Computed values

At the r²SCAN+rVV10 level, yttrium sesquicarbide (100)/aluminum (100) shows a work of separation (WoS) of 1.78 J/m², a minimum atom–atom distance between film and substrate of 2.03 Å and a contact potential difference of -1.26 eV. According to r²SCAN+rVV10, Fm-3m NaF(100) on Pca21 ZrO2(100) has a work of separation (WoS) of 0.813 J/m², a minimum atom–atom distance between film and substrate of 2.17 Å and a dipole-induced potential shift at the interface of -2.73 eV.